First-principles data

[HSE] Al1 Ga3 N1 P2 Sb1 [Pmm2, #25]: unit cell volume = 152.5 Å³, number of atoms in the cell = 8